| formula | symmetry | case | functional | remark | formation energy [eV atom⁻¹] | expt. |
|---|---|---|---|---|---|---|
| Lu0.375Gd0.625TaO4 | No. 13 | random-alloy phase | r²SCAN | - | -3.51 | - |
| YScAl | No. 194 | - | r²SCAN | - | -0.34 | - |
| Cd2Sn2AsP3 | No. 5 | - | GGA-PBEsol | - | -0.09 | - |
| NaLaFeTcO6 | P21/m | - | r²SCAN+U | - | -2.32 | - |
| Hf2Ni3Rh3 | No. 47 | - | r²SCAN | - | -0.65 | - |
| Ac2AgO4 | No. 139 | - | r²SCAN | - | -2.71 | - |
| BaIr4In6 | No. 121 | - | r²SCAN+SOC | doubtful: it includes the strain energy of another functional's geometry | -0.30 | - |
| AgCu | No. 123 | - | r²SCAN | - | 0.12 | - |
| Ti7Cd2Al2C4 | No. 164 | - | r²SCAN+rVV10 | - | -0.75 | - |
| VO(SO4) | No. 2 | - | r²SCAN+U | - | -1.91 | VO(SO4) (phase not stated): formation enthalpy = -312.5 kcal/mol (298 K) |
| Ba2Ca2P2O | No. 139 | - | vdW-DF2 | - | -1.98 | - |
| Cs2K2RuO4 | No. 12 | - | r²SCAN | - | -1.38 | - |
| KV2(PO4)3 | No. 9 | - | r²SCAN+U | - | -2.52 | - |
| K3PuSi2O7 | No. 63 | - | r²SCAN+U | - | -2.91 | - |
| Sr2Zn3Ga4Ge | No. 115 | - | r²SCAN | - | -0.40 | - |
| Au4Ag2ZnCd | No. 139 | - | HSE | - | -0.13 | - |
| CsTi6Ge2Si4Te6 | Fmmm | - | r²SCAN | - | -0.73 | - |
| B1 SrSe | - | - | optB88-vdW | - | -2.21 | formation enthalpy = -385.8 kJ/mol, or -1.999 eV/atom (298 K) |
| AgAl5S8 | F-43m | - | r²SCAN | - | -1.12 | - |
| YBiSnO6 | No. 14 | - | r²SCAN+rVV10 | - | -2.13 | - |
| LaYIr2Zn | No. 59 | periodic 2/2 multilayer | r²SCAN | - | -0.80 | - |
| Hf4Ni3Rh | No. 25 | - | r²SCAN | - | -0.59 | - |
| ScAs3S6 | No. 160 | - | rVV10 | - | -0.66 | - |
| IrRhCuGa | F-43m | - | MS2 | doubtful: it includes the strain energy of another functional's geometry | -0.27 | - |
| Ga2SSe2 | No. 109 | - | GGA-PBEsol | - | -0.57 | - |
| BaCu3O4 | No. 223 | - | GGA-PBEsol | doubtful: two programs disagree under PBEsol | -0.98 | - |
| Na3In3TeS8 | No. 166 | - | r²SCAN | - | -0.87 | - |
| Ca2Ag3Al | No. 69 | - | r²SCAN | - | -0.25 | - |
| Ca2VWO6 | No. 12 | - | r²SCAN+U | - | -2.83 | - |
| ZrCo5Rh4 | No. 83 | - | r²SCAN | - | -0.18 | - |
| SrCa3Pd4P4 | No. 25 | - | DFT-LDA | doubtful: it includes the strain energy of another functional's geometry | -1.07 | - |
| CsTlRuBr6 | No. 129 | - | PET-OMat-S (machine-learned potential) | - | -0.93 | - |